LiC6 in P6/mmm / r2SCAN / ρλ along the worst axis: 40.4 ×10⁻¹⁶ Ω m²
Sc6FeAs2 in P-62m, #189 / r2SCAN / ρλ along the worst axis: 32.2 ×10⁻¹⁶ Ω m² / transport spin polarisation: 27 %
Pd6AlBi in P4/mmm, #123 / r2SCAN / ρλ along the worst axis: 41.9 ×10⁻¹⁶ Ω m²
Sc8CTe4Se3 in R-3m, #166 / r2SCAN / ρλ along the worst axis: 67.0 ×10⁻¹⁶ Ω m²
Sc12Mn5C15 in P-62m, #189 / r2SCAN / ρλ along the worst axis: 67.9 ×10⁻¹⁶ Ω m² / transport spin polarisation: -40 %
YSnBi2 in P4/mmm, #123 / r2SCAN+rVV10 / ρλ along the worst axis: 17.9 ×10⁻¹⁶ Ω m²
La3CuN in Pnma, #62 / r2SCAN / ρλ along the worst axis: 34.1 ×10⁻¹⁶ Ω m²
Ba2AuGe3 in Fmmm / r2SCAN / ρλ along the worst axis: 165 ×10⁻¹⁶ Ω m²
Ba3Au8Zn3 in C2/m, #12 / r2SCAN / ρλ along the worst axis: 34.7 ×10⁻¹⁶ Ω m²
La3CoAl in C2/m / r2SCAN / ρλ along the worst axis: 40.9 ×10⁻¹⁶ Ω m²
Sc6CSe3S2 in C2/m / r2SCAN / ρλ along the worst axis: 29.4 ×10⁻¹⁶ Ω m²
Fe4Co8GaSi3 in R-3m / r2SCAN / ρλ along the worst axis: 18.5 ×10⁻¹⁶ Ω m² / transport spin polarisation: 100 %
WC-type ZrS / r2SCAN / ρλ along the worst axis: 195 ×10⁻¹⁶ Ω m²
Ta5Nb2Co6 in R-3m / r2SCAN / ρλ along the worst axis: 31.5 ×10⁻¹⁶ Ω m²
La3AuC in P21/m, #11 / r2SCAN / ρλ along the worst axis: 26.7 ×10⁻¹⁶ Ω m²
Cu2MgAlTe4 in I-42m, #121 / r2SCAN+rVV10 / ρλ along the worst axis: 31.5 ×10⁻¹⁶ Ω m²
Y2Cu2In in P4/mbm / r2SCAN / ρλ along the worst axis: 17.4 ×10⁻¹⁶ Ω m²
AcPdSbH in P3m1, #156 / r2SCAN / ρλ along the worst axis: 36.0 ×10⁻¹⁶ Ω m²
Y4CNS2 in P-3m1, #164 / r2SCAN / ρλ along the worst axis: 145 ×10⁻¹⁶ Ω m²
In2Ga17 in R-3m, #166 / r2SCAN / ρλ along the worst axis: 11.1 ×10⁻¹⁶ Ω m²
Ta7Co6 mu phase / r2SCAN / ρλ along the worst axis: 19.6 ×10⁻¹⁶ Ω m² / transport spin polarisation: -2 %
Sc2PtCu in P4/mmm / r2SCAN / ρλ along the worst axis: 9.40 ×10⁻¹⁶ Ω m²
MoFe2ZnN in P4/mmm, #123 / r2SCAN / ρλ along the worst axis: 20.1 ×10⁻¹⁶ Ω m²
AgBi in P63/mmc, #194 / r2SCAN+rVV10 / ρλ along the worst axis: 10.4 ×10⁻¹⁶ Ω m²